formula  space group  theory  result
half-Heusler NiZnSb  -  r2SCAN meta-GGA  volume of the conventional unit cell (Z = 4) 203.5 Å³
rock-salt ScBi  -  DFT (PBE)  volume of the conventional unit cell 221.5 Å³; number of atoms in the cell 8
monoclinic Sn5Ge4Pb3  Cm, No. 8  N12  volume of the conventional unit cell 781.6 Å³; number of formula units Z 2; volume per atom 32.57 Å³
monoclinic RuPd5  C2/m, No. 12  MACE-MPA-0 (machine-learned potential)  volume of the conventional unit cell (Z = 2) 180.8 Å³; volume per atom 15.07 Å³
orthorhombic Ba3PtN  Cmcm, No. 63  r2SCAN meta-GGA  volume of the conventional unit cell 1254 Å³; number of formula units Z 8; volume per atom 31.34 Å³
tetragonal TiPdCd  P4/nmm, No. 129  r2SCAN meta-GGA  volume of the conventional unit cell 103.4 Å³; number of formula units Z 2
orthorhombic RaTa2O6  Cmcm, No. 63  r2SCAN meta-GGA  volume of the conventional unit cell (Z = 8) 1012 Å³
trigonal Eu2GeI6  P-31m, No. 162  r2SCAN+rVV10  volume of the conventional unit cell (9 atoms) 369.5 Å³